| compound | space group | case | method | result |
|---|---|---|---|---|
| GaAlI₂Br₂ | Fmm2 | - | the Bethe-Salpeter equation (on r2SCAN's bands) | binding energy of the lowest singlet exciton by the Bethe-Salpeter equation 0.725 eV; height of the first bright exciton above the lowest singlet 0.000 meV; total oscillator strength of the first bright exciton 3.98 per nm³; best-polarised oscillator strength of the first bright exciton 11.9 per nm³; height of the lowest singlet exciton above the lowest triplet 582.2 meV |
| Lu2Hf2O7 | P1 | - | the Bethe-Salpeter equation (on r2SCAN's bands) | binding energy of the lowest singlet exciton by the Bethe-Salpeter equation 0.806 eV; height of the first bright exciton above the lowest singlet 256 meV; separation of the lowest singlet from the first that isn't dark 182 meV; height of the lowest singlet exciton above the lowest triplet 47.9 meV |
| KBeAs | C2/m | - | the Bethe-Salpeter equation (on r2SCAN's bands) | binding energy of the lowest singlet exciton by the Bethe-Salpeter equation 0.183 eV; height of the first bright exciton above the lowest singlet 0.000 meV; separation of the lowest singlet from the first that isn't dark 0.000 meV; height of the lowest singlet exciton above the lowest triplet 7.4 meV |
| ordered Ga₀.₅Al₀.₅F₂ | P4/mmm | - | the Bethe-Salpeter equation (on r2SCAN's bands) | binding energy of the lowest singlet exciton by the Bethe-Salpeter equation 1.140 eV; height of the first bright exciton above the lowest singlet 0.000 meV; total oscillator strength of the first bright exciton 7.83 per nm³; best-polarised oscillator strength of the first bright exciton 11.7 per nm³; height of the lowest singlet exciton above the lowest triplet 1101.6 meV |
| Sr₂OI₂ | Ibam | gap: HSE06 | the Bethe-Salpeter equation (on r2SCAN's bands) | binding energy of the lowest singlet exciton by the Bethe-Salpeter equation 0.543 eV; height of the lowest singlet exciton above the lowest triplet 44.1 meV |
| CoGaO3 | R3c | - | the Bethe-Salpeter equation (on r2SCAN's bands) | binding energy of the lowest singlet exciton by the Bethe-Salpeter equation 0.708 eV; height of the first bright exciton above the lowest singlet 232 meV; separation of the lowest singlet from the first that isn't dark 0.000 meV; total oscillator strength of the first bright exciton 0.23 per nm³; best-polarised oscillator strength of the first bright exciton 0.3 per nm³; height of the lowest singlet exciton above the lowest triplet 566.3 meV |
| Cs₂SiF₆ (cesium hexafluorosilicate) | Fm3̄m | gap: HSE06 | the Bethe-Salpeter equation (on r2SCAN's bands) | binding energy of the lowest singlet exciton by the Bethe-Salpeter equation 1.672 eV; height of the first bright exciton above the lowest singlet 439 meV; total oscillator strength of the first bright exciton 8.96 per nm³; best-polarised oscillator strength of the first bright exciton 9.0 per nm³ |
| Na₃AuS₂ | R3̄c | gap: HSE06 | the Bethe-Salpeter equation (on r2SCAN's bands) | binding energy of the lowest singlet exciton by the Bethe-Salpeter equation 0.857 eV; height of the first bright exciton above the lowest singlet 215 meV; separation of the lowest singlet from the first that isn't dark 215 meV; total oscillator strength of the first bright exciton 0.13 per nm³; best-polarised oscillator strength of the first bright exciton 0.2 per nm³; height of the lowest singlet exciton above the lowest triplet 322.2 meV |